{"formula": "Pb₃Cu₈O₁₆", "sg": "P4̄, #81", "xc": "r2SCAN", "energy above competing phases [meV/atom]": 61, "states at Fermi level [per eV per atom]": 0.34}
{"formula": "Y2Si(AsF6)4F6", "sg": "C2/m", "xc": "r2SCAN", "energy above competing phases [meV/atom]": 1}